According to r2SCAN+D3(BJ), Sb3AsO4F4 (P1) (remark: doubtful: it relaxed to a cell whose proportions differ from the given one's by over 8%) has a formation energy from the elements of -1.8 eV/atom.
At the r2SCAN meta-GGA level, Pr5Ru2O12 (C2/m) shows a formation energy from the elements of -2.8 eV/atom.
According to revPBE, Nb3Au (Pm-3n) has a formation energy from the elements of -0.1 eV/atom.
According to r2SCAN meta-GGA, TiRu2Ni3Al4 (P4mm) has a formation energy from the elements of -0.7 eV/atom.
According to MACE-MPA-0 (machine-learned potential), MgHfGa6 (P4/mmm) has a formation energy from the elements of -0.2 eV/atom.
According to r2SCAN meta-GGA, PrB4 (P4/mbm) has a formation energy from the elements of -0.6 eV/atom.
According to r2SCAN+rVV10, LaNiCu2 (R3m) has a formation energy from the elements of -0.2 eV/atom.
At the r2SCAN meta-GGA level, LaNbO4 (I4_1/amd) shows a formation energy from the elements of -3.3 eV/atom.
According to SCAN, CdO (P63mc) has a formation energy from the elements of -1.2 eV/atom. As measured, CdO (Fm-3m) has a formation enthalpy of -63 kcal/mol (291 K).
At the r2SCAN meta-GGA level, MgMnSn (Pnma) shows a formation energy from the elements of -0.1 eV/atom.
According to r2SCAN+rVV10, Cs3Na3CdBr8 (R-3m) has a formation energy from the elements of -1.7 eV/atom.
According to HSE06 hybrid DFT, CaCdSe2 (P4/mmm) (remark: doubtful: it includes the strain energy of another functional's geometry) has a formation energy from the elements of -1.4 eV/atom.
At the MACE-MPA-0 (machine-learned potential) level, Nb8Ni3Ru (C2/m) shows a formation energy from the elements of -0.1 eV/atom.
According to r2SCAN meta-GGA, NiCuAl2 (Fm-3m) has a formation energy from the elements of -0.5 eV/atom.
According to r2SCAN+SOC, ScV2Ga4 (I4/mmm) has a formation energy from the elements of -0.5 eV/atom.
According to PBEsol+D3, Mg2Lu2O5 (P6_3/mmc) (remark: doubtful: it includes the strain energy of another functional's geometry) has a formation energy from the elements of -3.3 eV/atom.
According to HSE06 hybrid DFT, Ti8Pb (I4/mmm) (remark: doubtful: it includes the strain energy of another functional's geometry) has a formation energy from the elements of 0.0 eV/atom.
According to RPA@r2SCAN, CaNi2As2 (I4/mmm) has a formation energy from the elements of -0.6 eV/atom.
At the r2SCAN+SOC level, WGaF6 (F-43m) shows a formation energy from the elements of -2.4 eV/atom.
According to r2SCAN+rVV10, Rb2Pa2USe6 (C2/m) has a formation energy from the elements of -1.6 eV/atom.
According to r2SCAN meta-GGA, Eu3Ir4Ge4 (I-43m) has a formation energy from the elements of -0.8 eV/atom.
At the r2SCAN+rVV10 level, CsPbAsS4 (P2_1) shows a formation energy from the elements of -0.7 eV/atom.
At the r2SCAN+U level, NiMn4O8 (C2/m) shows a formation energy from the elements of -1.8 eV/atom.
At the r2SCAN meta-GGA level, FeNi12Sn3 (P4/mmm) shows a formation energy from the elements of -0.1 eV/atom.